First-principles data

Compound, Space group, System, Theory, Magnetic moment [μB per atom]
CuMoO₄-III, -, -, r2SCAN, 0.00
cubic MgYCo₄, F4̄3m, -, mBEEF, 0.82
tetragonal Ba₃Zr₃O₈, P4/mmm, -, r2SCAN, 0.00
orthorhombic Hf₃ZrCo₂, Fmm2, -, r2SCAN, 0.00
rhombohedral Ir₄Fe, R3̄m, -, r2SCAN, 0.63
Li2MnSnSe4, I-4, "+3% biaxial strain in the (001) plane, other dimensions held", r2SCAN, 0.00
perovskite CaRhO₃, Pnma, -, r2SCAN, 0.20
tetragonal Ti₂Zn₃Al₃, P4mm, -, r2SCAN, 0.00